Computed values

O6SnTa2 [No. 8] by HSEsol → volume of the conventional unit cell (Z = 6) 733.3 Å³
GeLi2SnTe4 [No. 42] by PET-OMat-S (machine-learned potential) → volume of the unit cell 1026 Å³, number of formula units Z 4, volume per atom 32.05 Å³
AlCoHf [No. 189] by PET-OMat-S (machine-learned potential) → unit cell volume 138.2 Å³, number of atoms in the cell 9
CN2Ta2W [No. 6] by DFT (PBEsol) → unit cell volume (6 atoms) 66.91 Å³
Co2NiS4 [No. 91] by r2SCAN meta-GGA → conventional cell volume (28 atoms) 422.5 Å³
ordered Ba0.25Sr0.75Al2 [No. 156] by OFR2 → cell volume 284.9 Å³, number of atoms in the cell 12
CoF4Li [No. 30] by PBE+U → unit cell volume 133.3 Å³, number of atoms in the cell 12, volume per atom 11.11 Å³
AgInPBr [P2/m] by r2SCAN meta-GGA → conventional cell volume (12 atoms) 272.9 Å³
ZrSiO4 [P63mc] by MACE-MPA-0 (machine-learned potential) → volume of the unit cell (Z = 2) 290.0 Å³
Al2AsGa3Sb4 [No. 44] by PET-OMat-S (machine-learned potential) → volume of the conventional unit cell 575.1 Å³, number of atoms in the cell 20
RuSn2 [No. 225] by HSE06 hybrid DFT → volume of the conventional unit cell 250.2 Å³, number of atoms in the cell 12, volume per atom 20.85 Å³
Ge2Mg3N6Si [No. 157] by RPBE → cell volume (Z = 1) 146.7 Å³
HI5O2P2 [No. 1] by r²SCAN+D4 → cell volume V 355.9 Å³, number of atoms in the cell 10, volume per atom 35.59 Å³
BaSrTi2O6 [R3m] by MACE-MPA-0 (machine-learned potential) → unit cell volume (hexagonal axes) 387.8 Å³, number of atoms in the cell 30
InGaPAs [P3m1] by PET-OMAD-S (machine-learned potential) → cell volume (4 atoms) 96.21 Å³
Al2O3 [No. 160] by DFT (PBEsol) → unit cell volume (hexagonal axes) 136.8 Å³, number of atoms in the cell 15